DFT results

Q: What does GAM give for Fr2Se [Fm-3m]?
A: The unit cell volume is 691.4 Å³ and the number of formula units Z is 4.

Q: What does MACE-MPA-0 (machine-learned potential) give for V3WSi8 [Immm]?
A: The unit cell volume (24 atoms) is 310.9 Å³.

Task: estimate the PBEsol result for MnFe2MgN [P4/mmm].
Answer: unit cell volume (Z = 1) 53.50 Å³

Task: estimate the PBEsol result for Pb3S2Se [P-3m1].
Answer: unit cell volume 159.4 Å³ and number of formula units Z 1

Task: estimate the HSE03 result for TiVMn4 [P-3m1].
Answer: unit cell volume 140.4 Å³ and number of atoms in the cell 12

Task: estimate the r2SCAN+rVV10 result for LiGeO2F [Pnma].
Answer: unit cell volume (40 atoms) 352.0 Å³

Q: What does BEEF-vdW give for VSn2S5Se [P3m1] (remark: doubtful: it relaxed to a cell whose proportions differ from the given one's by over 8%)?
A: The unit cell volume (Z = 1) is 218.0 Å³.

Task: estimate the r2SCAN result for Zr24IrO47 [P1].
Answer: unit cell volume (Z = 1) 861.8 Å³ and volume per atom 11.97 Å³

Task: estimate the HSE06 result for ZnAl4As4Se [R3m].
Answer: unit cell volume (hexagonal axes) 689.6 Å³, number of atoms in the cell 30 and volume per atom 22.99 Å³

Task: estimate the PET-MAD-S 1.6 (machine-learned potential) result for HfNbC2 [P4/mmm].
Answer: unit cell volume 47.02 Å³ and number of formula units Z 1

Task: estimate the r2SCAN result for Ni5BeB2 [I4/mcm].
Answer: unit cell volume (32 atoms) 279.4 Å³

Task: estimate the r2SCAN+SOC result for Pb4ZnS2Se3 [R-3m].
Answer: unit cell volume (hexagonal axes, Z = 3) 776.9 Å³

Q: What does PBEsol give for CsBiSeTe [Pmm2]?
A: The unit cell volume is 201.2 Å³ and the number of atoms in the cell is 4.

Q: What does r2SCAN+rVV10 give for Rb2CeU2Se6 [C2/m]?
A: The unit cell volume (Z = 2) is 761.6 Å³.

Q: What does r2SCAN+rVV10 give for CsSrCu4Si2 [P63/mmc]?
A: The unit cell volume (16 atoms) is 344.0 Å³.

Task: estimate the PBEsol result for Pd.
Answer: unit cell volume 58.27 Å³ and number of atoms in the cell 4

Task: estimate the r2SCANh result for Ti6Nb17MoO36 [P1].
Answer: unit cell volume (60 atoms) 777.0 Å³

Q: What does MACE-MPA-0 (machine-learned potential) give for Mg2CdHg3O6 [C2/m]?
A: The unit cell volume (Z = 2) is 360.6 Å³.

Q: What does PET-MAD-S 1.6+D3(BJ) (machine-learned potential) give for WAlO4 [C2/m]?
A: The unit cell volume (Z = 4) is 236.3 Å³.

Q: What does PBEsol give for Mg4HfGeO8 [C2/m]?
A: The unit cell volume is 309.9 Å³ and the number of atoms in the cell is 28.

Q: What does SevenNet-l3i5 (machine-learned potential) give for ZrPt6Ag [Amm2]?
A: The unit cell volume is 787.4 Å³ and the number of atoms in the cell is 48.

Task: estimate the r2SCAN result for delafossite AuAlO2 [R-3m].
Answer: unit cell volume (hexagonal axes, Z = 3) 133.6 Å³

Task: estimate the AM05 result for RhIn2 [I4/mcm].
Answer: unit cell volume 236.4 Å³ and number of atoms in the cell 12

Task: estimate the HSE06 result for Mg4LaAl3 [P4/mmm].
Answer: unit cell volume (Z = 1) 192.8 Å³